Calculated properties

- Sc6VTe2 (P-62m, No. 189): r2SCAN magnetic moment per atom 0.00 Bohr magnetons per atom
- Cu2InF6 (Pnnm): r2SCAN+U magnetic moment per atom 0.11 Bohr magnetons per atom
- WFePt2 (I4/mmm, No. 139), (1 0 0) surface, thickness t = 5.7 Å: r2SCAN magnetic moment per atom 0.76 Bohr magnetons per atom
- ZnMnO2 (Pna2_1, No. 33): r2SCAN+U magnetic moment per atom 0.00 Bohr magnetons per atom
- EuRh2Ge2 (I4/mmm, No. 139), (1 0 0) surface, thickness t = 8.2 Å: r2SCAN magnetic moment per atom 1.38 Bohr magnetons per atom
- Ti2MnS6 (C2/m, No. 12): r2SCAN magnetic moment per atom 0.33 Bohr magnetons per atom
- K2VO(SeO4)2 (P212121): r2SCAN+U+rVV10 (remark: the magnetic order is undecided) magnetic moment per atom 0.07 Bohr magnetons per atom
- Eu3S4 (I-43d, No. 220): LDA magnetic moment per atom 2.71 Bohr magnetons per atom
- LiBeBi (P6_3mc, No. 186): r2SCAN+rVV10 magnetic moment per atom 0.00 Bohr magnetons per atom
- MnGa4 (Im-3m, No. 229): LDA magnetic moment per atom 0.00 Bohr magnetons per atom
- Sc5As2Te2 (Cmce, No. 64): r2SCAN magnetic moment per atom 0.00 Bohr magnetons per atom
- Li2CuPuCl8 (P-1, No. 2): r2SCAN+rVV10 magnetic moment per atom 0.00 Bohr magnetons per atom
- EuHgPb (P6_3mc, No. 186), (10-10) surface, thickness t = 8.6 Å: PBEsol magnetic moment per atom 2.38 Bohr magnetons per atom
- Y4C7 (P2_1/c, No. 14): r2SCAN magnetic moment per atom 0.00 Bohr magnetons per atom
- YRh3P (I4mm, No. 107): r2SCAN magnetic moment per atom 0.00 Bohr magnetons per atom
- WMoCo (P3m1, No. 156): LDA magnetic moment per atom 0.28 Bohr magnetons per atom
- Ti4ZnB6 (P-6m2, No. 187): r2SCAN magnetic moment per atom 0.00 Bohr magnetons per atom
- Fe3CuSi4 (R3, No. 146): r2SCAN magnetic moment per atom 0.27 Bohr magnetons per atom
- TaCrZn (R-3m): r2SCAN magnetic moment per atom 0.14 Bohr magnetons per atom
- Mn3Co5Ni2 (P3m1): OFR2 (remark: doubtful) magnetic moment per atom 0.61 Bohr magnetons per atom
- UCoP2 (P4/nmm, No. 129), (1 0 0) surface, thickness t = 3.7 Å: PBEsol+SOC magnetic moment per atom 0.36 Bohr magnetons per atom
- CaIrO3 (R-3, No. 148), (0001) surface, thickness t = 9.7 Å: r2SCAN magnetic moment per atom 0.20 Bohr magnetons per atom
- WNiSi (Pnma, No. 62): r2SCAN magnetic moment per atom 0.00 Bohr magnetons per atom
- FeInSe3 (P3m1, No. 156): r2SCAN+rVV10 magnetic moment per atom 0.00 Bohr magnetons per atom